Computed values

Task: estimate the DFT (r2SCAN) result for Cd(BF4)F [C2/c, no. 15].
Answer: nearest-neighbour bond length d(B–F) 1.40 Å and nearest-neighbour bond length d(Cd–F) 2.09 Å

When Li0.5Fe2.5O4 (alloy) is measured, the optical gap is 2.4 eV (absorption edge, (111) epitaxial film on sapphire).
Q: What does hybrid DFT (HSE06) give for ordered lithium ferrite (LiFe5O8)?
A: The calculated band gap is 3.07 eV.

Task: estimate the HSE06 + SOC result for SrBiO3 [C2/m, no. 12].
Answer: ni at 600 K 6.1e+15 cm^-3 and ni at 900 K 2.7e+17 cm^-3

Q: What does hybrid DFT (HSE06) give for EuMg2Au [Cmcm]?
A: The min. optical phonon freq. at Γ (imag. as negative) is 49.26 1/cm.

Task: estimate the WC result for LaMnAl3 [Pm-3m, no. 221].
Answer: calculated band gap 0.00 eV

Q: What does r2SCAN+U give for Ti2V9O12 [C2]?
A: The ρ_calc is 5.18 g/cm3 and the energy relative to competing phases is 46 meV atom⁻¹.

Task: estimate the r2SCAN with HSE06 band edges result for Rb vacancy in RbH2I3O9 [P1] (site 1a at 0 0 0, in equilibrium with the phases into which the crystal would decompose) (remark: further charges may be stable).
Answer: defect formation energy at mid-gap 0.06 eV

Task: estimate the DFT (r2SCAN) result for Zr5NiSn3 [P63/mcm, no. 193].
Answer: number of electrons in occupied 4d states per Zr atom 3.1, DOS-weighted average of E − EF over occupied Zr 4d states -1.72 eV, number of electrons in occupied 3d states per Ni atom 8.8, DOS-weighted average of E − EF over occupied Ni 3d states -2.18 eV, number of electrons in occupied 5s states per Sn atom 1.3 and DOS-weighted average of E − EF over occupied Sn 5s states -7.74 eV

Q: What does a dielectric-dependent hybrid + SOC give for the β-(AlxGa1−x)2O3 (x = 0.625)/β-Al0.5In0.25Ga1.25O3 heterojunction on a (010) β-Ga2O3 substrate?
A: The CBO (second layer − the first layer) is -1.043 eV, the calculated band gap of the first layer is 6.367 eV and the calculated band gap of the second layer is 5.172 eV.

Q: What does GW (G0W0 from r2SCAN) give for SrAs2O6 [P-31m, no. 162]?
A: The calculated band gap is 6.56 eV.

Task: estimate the DFT (r2SCAN) result for YAgCuIn [F-43m].
Answer: elastic stiffness constant C44 38.41 GPa, polycrystalline Poisson's ratio ν (Hill average) 0.349, speed of sound (longitudinal, polycrystalline) 4.043 km s⁻¹, S-wave velocity of the polycrystalline material 1.946 km s⁻¹ and Debye temperature from elastic constants 241.7 K

Q: What does DFT (r2SCAN) give for ordered BaIn0.5Ga1.5Ge2 [P-4m2, no. 115]?
A: The nearest-neighbour bond length d(Ga–Ge) is 2.59 Å, the nearest-neighbour bond length d(In–Ge) is 2.78 Å and the nearest-neighbour bond length d(Ba–Ge) is 3.44 Å.

Task: estimate the DFT (r2SCAN) result for Y2PdMn3Sn4 [P-4m2, no. 115].
Answer: ΔHf -0.36 eV per atom

Q: What does r2SCAN+rVV10 give for the Ba2TmInSe5 (100) surface [Cmc21, no. 36] (top layer a half layer of Ba2TmInSe5, then Ba2TmInSe5) (remark: 4f levels left out)?
A: The height of occupied surface states above the valence-band maximum (VBM) is 0.26 eV and the mean in-plane tensile surface stress is 0.3 N/m.

Task: estimate the r2SCAN+rVV10 result for La6GeBi2Te3 [C2/m, no. 12].
Answer: PDOS(EF) of lanthanum 5d orbitals per eV per atom of La 0.57, PDOS(EF) of lanthanum 4f orbitals per eV per atom of La 0.086, PDOS(EF) of germanium 4s orbitals per eV per atom of Ge 0.001, PDOS(EF) of germanium 4p orbitals per eV per atom of Ge 0.089, PDOS(EF) of bismuth 6s orbitals per eV per atom of Bi 0.002 and PDOS(EF) of bismuth 6p orbitals per eV per atom of Bi 0.086

Task: estimate the DFT (r2SCAN) result for LiZnPO4 [Pna21] (at 300 K).
Answer: median mean free path (MFP) of heat-conducting phonons 77 nm, median group velocity of heat-carrying phonons 2.8 km s⁻¹ and median heat-carrier lifetime 27 ps